Simulation summary

crystal & space group & system & functional & lowest optical phonon frequency at Γ (imaginary shown as negative) [cm^-1] \\
\hline
tetragonal hafnium cobalt nickel silicide HfCoNiSi$_{2}$ & I$\bar{4}$m2, No. 119 & - & GAM & 180.3 \\
rock-salt ZrN & Fm-3m & -2.4% biaxial strain in the (111) plane & DFT (PBEsol) & 520.6 \\